monoclinic AmI₂ [P2₁/c], 300 K | r2SCAN+rVV10 | frequency below which heat is carried in 100 nm grains (50%) 24 cm-1 | frequency below which heat is carried in 100 nm grains (90%) 71 cm-1
ZrCuGa2 [P4/mmm] | r²SCAN | absorption of a small sphere in water (400 to 700 nm) 12 μm²/μm³ | absorption of a small sphere in water (700 to 1350 nm) 6.8 μm²/μm³
cubic La₃MgO (110) [Pm3̄m], outermost layer a half-occupied layer of La, subsurface LaMgO | r2SCAN+rVV10 | tensile surface stress averaged over directions 0.5 N/m
YScCS [R3m], (11-20) surface, 5.3 Å film | WC (remark: doubtful: it includes the strain energy of another functional's geometry) | surface energy 2.0 J/m2
monoclinic Y₃FeAg [P2₁/m] | r²SCAN | elastic constant (C44) 31.9 GPa | elastic constant (C55) 17.5 GPa | elastic constant (C66) 25.6 GPa | elastic constant (C15) -7.5 GPa | elastic constant (C25) 0.4 GPa | elastic constant (C35) 6.2 GPa
monoclinic ordered Sc₂Te₂.₅Se₀.₅ [C2/m], 600 K | r2SCAN+rVV10 | frequency below which heat is carried in 100 nm grains (50%) 48 cm-1 | frequency below which heat is carried in 100 nm grains (90%) 119 cm-1
triclinic Bi₄Ta₂O₁₁ [P1̄] | HSE06 | calculated least direct gap 4.08 eV
tetragonal Ag₄NiAu [P4/mmm] | HISS (remark: without LO-TO splitting) | top optical phonon 207 cm-1
rhombohedral BaCo₃NiO₈ [R3̄m], Ir dopant on a Ni site (IrNi), 1 of 4 replaced | vdW-DF-C09 (remark: doubtful) | calculated gap between filled and empty levels 0.000 eV
tetragonal Pd₆Au₂Mg₃Cd [I4mm] | r²SCAN | density of states within about 0.4 eV of the Fermi level 0.277 states/eV per atom
orthorhombic SrPF [Cmcm] | r²SCAN | field gradient Vzz (Sr) 0.67 ×10²¹ V/m² | field gradient's asymmetry (Sr) 0.03 | quadrupole coupling size (Sr) 4.97 MHz | highest NQR line (Sr) 0.828 MHz | field gradient Vzz (P) 10.6 ×10²¹ V/m² | field gradient's asymmetry (P) 0.07
monoclinic Lu(SeO₃)F [P2₁/m], hole transport | r2SCAN with spin–orbit coupling | Seebeck coefficient at 900 K (doping 1e+18 per cm³) 792 μV/K | Seebeck coefficient at 900 K (doping 1e+19 per cm³) 594 μV/K | Seebeck coefficient at 900 K (doping 1e+20 per cm³) 395 μV/K | Seebeck coefficient at 900 K (doping 1e+21 per cm³) 197 μV/K
Ca2CoNpO6 [P21/c] | r2SCAN+U | mean Bader basin volume (Ca) 11.7 Å³ | mean Bader basin volume (Co) 9.1 Å³ | mean Bader basin volume (Np) 13.7 Å³ | mean Bader basin volume (O) 13.4 Å³
trigonal Bi₄SnTe₇ [P3̄m1], Bi-site vacancy (VBi), 2d position, fractional coordinates 1/3, 2/3, 0.16 | HSE06 | transition level above valence band (+1/-3) 0.22 eV | transition level below conduction band (+1/-3) 0.60 eV
trigonal SrAl₂H₂ [P3̄m1], hole transport | r2SCAN with spin–orbit coupling (remark: The undoped crystal's own electrons and holes change the coefficient by 10 μV/K or more up to 10²⁰ per cm³ at 300 K, up to 10²⁰ at 600 K and up to 10²⁰ at 900 K, and the second set's often at heavier doping and lower temperature too. Those values, of which some even have their sign reversed, hang on the overlap, and on giving electrons and holes the same relaxation time. r2SCAN can close a real gap. HSE06 gives these bands no gap) | highest power factor over relaxation time (300 K) 2.1 ×10¹⁰ W/(m K² s) | highest power factor over relaxation time (600 K) 8.0 ×10¹⁰ W/(m K² s) | highest power factor over relaxation time (900 K) 16 ×10¹⁰ W/(m K² s)
monoclinic CeTaO₄Br [C2/m] | r2SCAN shifted to the HSE06 gap | refractive index at 589 nm (along b) 2.21 | refractive index at 589 nm (at 45° from c) 2.35 | refractive index at 589 nm (at 25° from a) 3.21